C (Fd-3m) (at 300 K) was studied in r2SCAN, where its heat-carrier mean free path (median) equals 630 nm, its median group velocity of heat-carrying phonons equals 11 km/s and its median heat-carrier lifetime equals 50 ps. Sm2TiO5 (Pnma) (at 300 K) was studied in r2SCAN, where its heat-carrier mean free path (median) equals 73 nm, its median group velocity of heat-carrying phonons equals 3.0 km/s and its median heat-carrier lifetime equals 23 ps. Zn5SeS4 (I-4m2) (at 600 K) was studied in r2SCAN, where its heat-carrier mean free path (median) equals 98 nm, its median group velocity of heat-carrying phonons equals 2.7 km/s and its median heat-carrier lifetime equals 33 ps. Within r2SCAN+U, GaInNiF6 (P312) (at 300 K) is found to have a heat-carrier mean free path (median) of 2.6 nm, a median group velocity of heat-carrying phonons of 1.8 km/s and a median heat-carrier lifetime of 1.4 ps.